Calculated properties

With r²SCAN, we obtain for cubic LaYRh6H2 in Fm-3m a density of 10.20 g/cm3, an E_compound − E_competing phases of 88 meV atom⁻¹, a cohesion energy of 4.97 eV per atom and an electronic DOS g(E_F) of 0.66 per eV per atom.
With PBE, we obtain for MnNiAs2 in P-3m1 a density of 7.28 g/cm3, an E_compound − E_competing phases of 12 meV atom⁻¹, a cohesion energy of 3.90 eV per atom and an electronic DOS g(E_F) of 0.50 per eV per atom.
With r²SCAN, we obtain for tetragonal Ba2NiF6 in I4/mmm a density of 5.56 g/cm3, an E_compound − E_competing phases of -3 meV atom⁻¹ and a cohesion energy of 5.11 eV per atom.
Calculations on Ba4Fe3O7 in Imm2 with r²SCAN+U yield a density of 6.01 g/cm3 and an E_compound − E_competing phases of 60 meV atom⁻¹.
With rev-vdW-DF2, we obtain for tetragonal PdTeI in P4_2/mmc a density of 6.22 g/cm3, an E_compound − E_competing phases of 356 meV atom⁻¹ and an electronic DOS g(E_F) of 0.55 per eV per atom.
Calculations on Ba5Pt3Sb in P3m1 with r²SCAN+rVV10 yield a density of 7.20 g/cm3, an E_compound − E_competing phases of 130 meV atom⁻¹, a cohesion energy of 4.41 eV per atom and an electronic DOS g(E_F) of 0.69 per eV per atom.
With r²SCAN+rVV10, we obtain for orthorhombic Sn2(BF4)F3 in Ima2 a density of 4.15 g/cm3 and a cohesion energy of 4.67 eV per atom.
With r²SCAN, we obtain for trigonal Li3BeTeBr3 in P3m1 a density of 3.39 g/cm3, an E_compound − E_competing phases of 39 meV atom⁻¹ and a cohesion energy of 3.23 eV per atom.
Calculations on LiBiTe2 in P-3m1 with rev-vdW-DF2 yield a density of 6.67 g/cm3 and an E_compound − E_competing phases of 8 meV atom⁻¹.
With r²SCAN+U, we obtain for cubic Sr2NiScO6 in Fm-3m a density of 5.23 g/cm3, an E_compound − E_competing phases of 71 meV atom⁻¹ and an electronic DOS g(E_F) of 0.31 per eV per atom.
With r²SCAN+rVV10, we obtain for α-GeSe in Pnma a density of 5.32 g/cm3, an E_compound − E_competing phases of 29 meV atom⁻¹ and a cohesion energy of 3.59 eV per atom. In experiments on it, the density is 5.6 g/cm³ (orthorhombic, 298 K) and the cohesive energy is 642 kJ/mol, or 3.33 eV per atom (heats of formation).
Calculations on rhombohedral Fe3Co4NiGa2 in R-3m with PBEsol yield a density of 8.91 g/cm3 and an electronic DOS g(E_F) of 0.73 per eV per atom.
Calculations on rhombohedral K6Ba3P4 in R3m with PBEsol yield a density of 3.08 g/cm3.
Calculations on orthorhombic CsFe2AuO5 in Cmme with r²SCAN+U yield a density of 5.92 g/cm3 and an E_compound − E_competing phases of 154 meV atom⁻¹.
With r²SCAN, we obtain for hexagonal CeVGe3 in P6_3/mmc a density of 7.27 g/cm3, an E_compound − E_competing phases of -31 meV atom⁻¹, a cohesion energy of 4.64 eV per atom and an electronic DOS g(E_F) of 0.38 per eV per atom.
Calculations on orthorhombic CsLiAuSCl in Pnma with r²SCAN yield a density of 4.17 g/cm3, an E_compound − E_competing phases of 80 meV atom⁻¹ and a cohesion energy of 3.32 eV per atom.
With r²SCAN+U+rVV10, we obtain for tetragonal KMnOCl2 in P4/mmm a density of 3.20 g/cm3 and an E_compound − E_competing phases of 199 meV atom⁻¹.
With r²SCAN+rVV10, we obtain for orthorhombic CsLiThSe3 in Cmcm a density of 5.41 g/cm3, an E_compound − E_competing phases of -23 meV atom⁻¹ and a cohesion energy of 4.64 eV per atom.
With r²SCAN, we obtain for orthorhombic NpBC in Cmcm a density of 11.46 g/cm3, an E_compound − E_competing phases of -28 meV atom⁻¹, a cohesion energy of 6.53 eV per atom and an electronic DOS g(E_F) of 0.26 per eV per atom.
Calculations on monoclinic AlSb2Te2BrCl4 in C2/c with r²SCAN+rVV10 yield a density of 4.29 g/cm3, an E_compound − E_competing phases of -9 meV atom⁻¹ and a cohesion energy of 3.14 eV per atom.
With r²SCAN, we obtain for orthorhombic Li5SiP3 in Imm2 a density of 1.82 g/cm3, an E_compound − E_competing phases of 22 meV atom⁻¹ and a cohesion energy of 3.23 eV per atom.
Calculations on Th2ZnSb2N2 in C2 with r²SCAN yield a density of 8.59 g/cm3, a cohesion energy of 5.24 eV per atom and an electronic DOS g(E_F) of 0.063 per eV per atom.
Calculations on rhombohedral BaAl2O(BO3)2 in R32 with r²SCAN yield a density of 3.02 g/cm3, an E_compound − E_competing phases of 13 meV atom⁻¹ and a cohesion energy of 6.52 eV per atom.
With r²SCAN+rVV10, we obtain for monoclinic ordered Sr0.5Ca0.5Cu2S2 in P2_1/m a density of 4.91 g/cm3, an E_compound − E_competing phases of 30 meV atom⁻¹ and a cohesion energy of 4.40 eV per atom.